Simulation summary

Compound, Space group, Method, Average Bader charge of Hf [e], Average Bader charge of Ta [e], Average Bader charge of W [e]
HfTaW, "Imma, #74", r²SCAN, 1.37, -0.13, -1.25